Calculated properties

Task: estimate the r2SCAN+U result for Cr2VO6 in P42/mnm.
Answer: net moment 0.56 μB per atom

Q: What does r2SCAN give for Ta2O5 in I41/amd?
A: The net moment is 0.00 μB per atom.

Q: What does r2SCAN give for TlCoS2 in No. 166?
A: The net moment is 0.00 μB per atom.

Task: estimate the r2SCAN result for Sr3AlO4F in No. 140.
Answer: net moment 0.00 μB per atom

Q: What does PBEsol give for Sr2Zn3 in No. 63?
A: The net moment is 0.00 μB per atom.

Task: estimate the PBE result for TbBe2H2 in No. 164 (remark: 4f moments left out).
Answer: net moment 0.00 μB per atom

Q: What does r2SCAN+rVV10 give for Y2PBr2 in P-3m1?
A: The net moment is 0.00 μB per atom.

Task: estimate the HSE06 result for CaGa2As2O7 in No. 155.
Answer: net moment 0.00 μB per atom

Task: estimate the r2SCAN result for ordered Cs0.5Rb1.5S in No. 115.
Answer: net moment 0.00 μB per atom

Task: estimate the r2SCAN result for ZnRu2O6 in P42/mnm.
Answer: net moment 0.00 μB per atom

Task: estimate the r2SCAN result for K2RhO2 in Immm (remark: the magnetic order is undecided).
Answer: net moment 0.20 μB per atom

Q: What does r2SCAN give for CsZn2AlTe4 in C222?
A: The net moment is 0.00 μB per atom.

Task: estimate the r2SCAN+rVV10 result for BaSrHf2Te6 in No. 31.
Answer: net moment 0.00 μB per atom

Task: estimate the PBE result for ZrTa7NbS in P4/nmm.
Answer: net moment 0.00 μB per atom

Task: estimate the r2SCAN+rVV10 result for Rb2ReI2Cl4 in No. 87.
Answer: net moment 0.00 μB per atom

Q: What does r2SCAN+rVV10 give for RbBeBr3 in No. 71?
A: The net moment is 0.00 μB per atom.

Q: What does r2SCAN+rVV10 give for KAlGe in No. 129?
A: The net moment is 0.00 μB per atom.

Task: estimate the r2SCAN result for PtRh2O5 in No. 15.
Answer: net moment 0.00 μB per atom

Q: What does PBE give for BaHfSiO5 in C2/c?
A: The net moment is 0.00 μB per atom.

Task: estimate the r2SCAN result for KNbO2 in No. 166.
Answer: net moment 0.00 μB per atom

Task: estimate the r2SCAN result for GaVO4 in No. 82.
Answer: net moment 0.00 μB per atom

Task: estimate the HSE06 result for MnPdF6 in No. 225.
Answer: net moment 0.62 μB per atom

Q: What does r2SCAN+rVV10 give for KBaSb in No. 216?
A: The net moment is 0.00 μB per atom.

Task: estimate the r2SCAN+rVV10 result for LiGe2N3 in No. 36.
Answer: net moment 0.00 μB per atom

Q: What does r2SCAN give for CaAu5In in I-4m2?
A: The net moment is 0.00 μB per atom.

Task: estimate the r2SCAN result for LuBi2S4Cl in No. 12.
Answer: net moment 0.00 μB per atom

Q: What does r2SCAN+U give for CrRuF8 in P-1?
A: The net moment is 0.00 μB per atom.

Task: estimate the PBEsol result for ZrV in Pm-3m.
Answer: net moment 0.97 μB per atom

Task: estimate the r2SCAN+rVV10 result for Be2Ru(CN)6 in No. 71.
Answer: net moment 0.00 μB per atom

Task: estimate the PBEsol result for Sr2Tl5In in No. 38.
Answer: net moment 0.00 μB per atom

Q: What does r2SCAN+rVV10 give for PrPt6B2 in P6/mmm (remark: 4f moments left out)?
A: The net moment is 0.00 μB per atom.

Q: What does r2SCAN+U give for K2CrF5 in No. 123?
A: The net moment is 0.00 μB per atom.